First-principles data

| Compound | Symmetry | Theory | Unit cell volume [Å³] | Number of formula units Z | Volume per atom [Å³] |
|---|---|---|---|---|---|
| Rb4IBr3 | Pm-3m | optB88-vdW | 346.2 | 1 | 43.27 |